Computed values

We ran r2SCAN on Cr3Rh4Ge (I4/mmm, No. 139) and found that its unit cell volume (Z = 2) is 218.2 Å³ and its volume per atom is 13.64 Å³.
When cubic perovskite barium metatitanate is calculated with LDA, the volume of the unit cell (5 atoms) is 60.90 Å³.
We ran HISS on PdPtSi2 (Pmc21, No. 26) and found that its unit cell volume is 117.0 Å³, its number of atoms in the cell is 8 and its volume per atom is 14.62 Å³.
When SrBrCl (Cmmm, No. 65) is calculated with r2SCAN, the cell volume (12 atoms) is 435.9 Å³ and the volume per atom is 36.33 Å³.
We ran r2SCAN+rVV10 on Mg3Cd3Te2Se4 (P-4m2, No. 115) and found that its cell volume (12 atoms) is 354.2 Å³.
When Ta5Ge3 (I4/mcm, No. 140) is calculated with PBE, the conventional cell volume (32 atoms) is 538.1 Å³.
We ran r2SCAN on Ra2Am(BO3)2 (C2/m, No. 12) and found that its cell volume is 342.1 Å³ and its number of formula units Z is 2.
When RbLuHfO4 (P2/c, No. 13) is calculated with HSE06, the cell volume V is 256.9 Å³ and the number of atoms in the cell is 14.
When MoO3·2H2O (P1, No. 1) is calculated with r2SCAN+rVV10, the cell volume V (Z = 1) is 106.2 Å³.
When Mg3Cd3SeTe5 (P3m1) is calculated with r2SCAN+D4+SOC, the unit-cell volume is 394.8 Å³, the number of atoms in the cell is 12 and the volume per atom is 32.90 Å³.
We ran r2SCAN+rVV10 on thorium(IV) selenite (C2/c, No. 15) and found that its unit cell volume is 559.8 Å³ and its number of formula units Z is 4.
When IrSbP (P21/c) is calculated with SevenNet-0 (machine-learned potential), the cell volume is 230.6 Å³ and the number of formula units Z is 4.
When LuIrCu (Imma, No. 74) is calculated with r2SCAN, the volume of the conventional unit cell is 196.0 Å³, the number of formula units Z is 4 and the volume per atom is 16.33 Å³.
When MgCu2SnSSe3 (Cm, No. 8) is calculated with MACE-MPA-0 (machine-learned potential), the unit cell volume is 379.7 Å³, the number of formula units Z is 2 and the volume per atom is 23.73 Å³.
We ran r2SCAN on Hf3Co2Zn3 (P-62m, No. 189) and found that its cell volume V (Z = 1) is 129.2 Å³ and its volume per atom is 16.15 Å³.
When vanadium diphosphide (P6/mmm, No. 191) is calculated with MACE-MPA-0 (machine-learned potential), the cell volume V is 40.22 Å³ and the number of atoms in the cell is 3.
When Mn4Co6SiGe (Amm2, No. 38) is calculated with SevenNet-l3i5 (machine-learned potential), the volume of the unit cell is 275.2 Å³ and the number of atoms in the cell is 24.
We ran BLYP on ScZnNiIn (F-43m, No. 216) and found that its cell volume is 273.8 Å³, its number of atoms in the cell is 16 and its volume per atom is 17.11 Å³.
We ran PET-MAD-S 1.6+D3(BJ) (machine-learned potential) on SnGeS4 (P3m1, No. 156) and found that its unit-cell volume is 127.8 Å³ and its number of formula units Z is 1.
We ran r2SCAN on Ba3ZnS4 (Cmc21, No. 36) and found that its unit cell volume is 877.8 Å³ and its number of formula units Z is 4.
When Sn5Zn2Se3Te4 (Imm2, No. 44) is calculated with PET-OMAD-S (machine-learned potential), the volume of the unit cell is 743.1 Å³ and the number of formula units Z is 2.
We ran r2SCAN on MnInSi (P21, No. 4) and found that its volume of the unit cell is 312.8 Å³, its number of formula units Z is 6 and its volume per atom is 17.38 Å³.
When WPd8 (I4/mmm, No. 139) is calculated with PET-OMAD-S (machine-learned potential), the unit-cell volume is 261.7 Å³ and the number of atoms in the cell is 18.
We ran OFR2 on Nb3B4 (Immm) and found that its unit-cell volume is 145.3 Å³ and its number of formula units Z is 2.
We ran r2SCAN on Hg4S3Te (Pmn21, No. 31) and found that its unit cell volume is 453.2 Å³ and its number of formula units Z is 2.
When NKN (R3, No. 146) is calculated with r2SCANh, the unit-cell volume (hexagonal axes, 30 atoms) is 417.0 Å³.
We ran HSE06 on TaC2 (P6/mmm, No. 191) and found that its conventional cell volume (Z = 1) is 26.98 Å³.
We ran r2SCAN on NaSbP2S6 (P21) and found that its volume of the conventional unit cell (Z = 2) is 474.6 Å³.
We ran PBEsol on Ti2SiPb (P-6m2) and found that its cell volume V is 76.86 Å³ and its number of atoms in the cell is 4.
We ran WC on Pb2CdSSe2 (C2) and found that its unit cell volume (Z = 2) is 309.6 Å³.
When ScGe2SbSeS4 (Cm, No. 8) is calculated with r2SCAN, the unit cell volume (Z = 2) is 432.4 Å³.
We ran PET-OMAD-S (machine-learned potential) on Ni3Sn-type Mg3Cd and found that its unit-cell volume is 169.2 Å³ and its number of formula units Z is 2.